Computed values

In4Se3S in Pmn21 by HSE06 => computed band gap 1.38 eV
AuIn2Sn2Sb in R-3m, (11-20) surface, 5.4 Å film by r2SCAN (remark: doubtful) => DOS within ~0.2 eV of E_F 0.543 states/eV per atom
NaTlUBr6 in P-31c, #163 by r2SCAN+U => conduction-band density-of-states effective mass 14 m0, N_c at 300 K 1.3e+21 cm⁻³, energy separation to the next conduction band of the same spin 0.00 eV, spin splitting between the conduction band edges 1.01 eV, m_h* 2.1 m0, density of states effective mass of holes 1.3 m0
LaMgIn2 in Fm-3m, #225 by r2SCAN => 400–700 nm absorption cross section per volume of a sphere in water in the small-particle limit 15 μm²/μm³, 700–1350 nm absorption cross section per volume of a sphere in water in the small-particle limit 4.5 μm²/μm³
In2GaAl3P6 in P31m, #157 by r2SCAN => wavenumber of the lowest-lying optical phonon at the Brillouin zone centre (negative if imaginary) 84.59 cm-1, average high-frequency dielectric constant 8.277, long-wavelength index of refraction (isotropic average) 2.877, Δn (n_e − n_o) 0.063
Ca2Rh3Ni in R-3m, +2% uniaxial strain along [1-100], other dimensions held by PET-OMat-S (machine-learned potential) => wavenumber of the lowest-lying optical phonon at the Brillouin zone centre (negative if imaginary) 99.09 cm-1
MgO in Fm-3m by MS2 => cell parameter a 4.196 Å; vs observed: a = 4.21 Å (face-centered cubic, single crystal)
C8H10Ag2N6O4S in C2/c, #15 by r2SCAN+rVV10 => formation energy relative to the convex hull 191 meV/atom, cohesive energy 4.65 eV atom⁻¹, mass density 2.81 g/cm³